Computed values

PtAsP in P2_13 / r2SCAN+rVV10 / m*_e along the lightest axis: 0.20 m_0 / maximum directional electron effective mass: 0.20 m_0 / vertical energy gap from the conduction band edge to the next band up: 0.00 eV / minimum interband spacing to the next-higher band over near-edge electron states: 0.00 eV / energy of the lowest opposite-spin conduction state above the conduction band minimum: 0.00 eV / smallest principal effective mass of holes: 0.23 m_0
Sr3AgHBrF3 in Imm2 / r²SCAN / m*_e along the lightest axis: 0.45 m_0 / vertical energy gap from the conduction band edge to the next band up: 1.27 eV / minimum interband spacing to the next-higher band over near-edge electron states: 1.15 eV / energy of the lowest opposite-spin conduction state above the conduction band minimum: 0.00 eV / smallest principal effective mass of holes: 0.60 m_0 / energy separation to the next band at the valence band maximum: 2.93 eV